When the Sc_Hf-N_O associate in monoclinic hafnium oxide (P2_1/c) is calculated with HSE06 (remark: the host may rearrange around N_O(+3)), the binding energy (positive if they attract) (N_O(+3) + Sc_Hf(-1) → N_O–Sc_Hf(+2)) is 1.28 eV.

When the V_O-Ga_Al associate in theta-alumina (C2/m) is calculated with r²SCAN, the binding energy (positive if they attract) (Ga_Al(0) + v_O(0) → Ga_Al–v_O(0)) is 1.37 eV and the binding energy (positive if they attract) (Ga_Al(0) + v_O(-1) → Ga_Al–v_O(-1)) is 1.58 eV.

When the Y_Zr-Ta_Zr associate in baddeleyite (zirconia) is calculated with r²SCAN, the binding energy (positive if they attract) (Ta_Zr(+1) + Y_Zr(-1) → Ta_Zr–Y_Zr(0)) is 0.25 eV and the binding energy (positive if they attract) (Ta_Zr(0) + Y_Zr(-1) → Ta_Zr–Y_Zr(-1)) is 0.09 eV.